derived from r²SCAN and from diffusion Monte Carlo on cohesion (with LDA's fixed nodes) run on Rh2O3(II)-type Al2O3 finished: cohesive energy density (CED) from diffusion quantum Monte Carlo = 0.763 eV/Å³